Simulation summary

1. Sc2TeS2 (Immm, orthorhombic), S_{Te}, Δμ at the growth limit of lowest defect ΔH_f: r2SCAN+rVV10 with HSE06 band edges formation energy with Fermi level in mid gap 0.38 eV
2. Pb3GeSi10 (R3m, rhombohedral): MACE-MPA-0 (machine-learned potential) lowest optical phonon at the zone centre (negative if imaginary) 16.38 cm⁻¹
3. Th2CH2 (P-3m1, trigonal): r2SCAN+D4 bulk modulus 119 GPa
4. tantalum manganese iron carbide (TaMnFe2C) (P4/mmm, tetragonal): DFT (r2SCAN) interband ε2 (0.5 eV) 27, interband ε2 (0.75 eV) 32, interband ε2 (1 eV) 35, interband ε2 (1.25 eV) 26, interband ε2 (1.5 eV) 27, interband ε2 (2 eV) 28